When Al6AsSb5 [Pmm2] is calculated with GGA-PBEsol, the longitudinal sound velocity v_l (polycrystalline) is 4.819 km/s, the shear sound speed (polycrystalline) is 2.696 km/s and the Debye temperature from elastic constants is 293.6 K.

We ran SevenNet-0 (machine-learned potential) on InCa3O [Pm-3m] and found that its longitudinal sound velocity v_l (polycrystalline) is 5.039 km/s, its shear sound speed (polycrystalline) is 2.890 km/s and its Debye temperature from elastic constants is 335.7 K.

We ran HSE06 hybrid DFT on ordered Hf0.5Zr0.5Mn2 [F-43m] (remark: doubtful) and found that its longitudinal sound velocity v_l (polycrystalline) is 4.788 km/s, its shear sound speed (polycrystalline) is 3.189 km/s and its Debye temperature from elastic constants is 395.0 K.

When Sr4RbCs3Sb4 [I4mm] is calculated with GGA-PBEsol, the longitudinal sound velocity v_l (polycrystalline) is 2.536 km/s, the shear sound speed (polycrystalline) is 1.339 km/s and the Debye temperature from elastic constants is 124.6 K.

We ran PET-OMat-S (machine-learned potential) on Ba3AsBr3 [Pm-3m] and found that its longitudinal sound velocity v_l (polycrystalline) is 3.308 km/s, its shear sound speed (polycrystalline) is 1.932 km/s and its Debye temperature from elastic constants is 183.1 K.

We ran GGA-PBEsol on Pb5Ir6Ge [R32] and found that its longitudinal sound velocity v_l (polycrystalline) is 3.661 km/s, its shear sound speed (polycrystalline) is 1.726 km/s and its Debye temperature from elastic constants is 213.3 K.